First-principles data

Task: estimate the r²SCAN+U result for orthorhombic Sr2BiFeO5 (space group Cmc21).
Answer: hole mass parallel to the c-axis 3.0 m0 and m*h,a 4.7 m0

Q: What does r²SCAN+rVV10 give for K3NdHo2Te6 (space group C2/m) (remark: 4f levels left out)?
A: The energy above the ground-state hull is 3 meV/atom, the ρ is 5.32 g/cc and the formation energy per atom including spin-orbit coupling is -1.640 eV/atom.

Task: estimate the PBEsol result for TiAu2Ga (space group P4/mmm).
Answer: computed Eg 0.00 eV

Q: What does r2SCAN give for monoclinic ScZr5N6 (space group C2/m)?
A: The magnetization M is 0.00 Bohr magnetons per atom.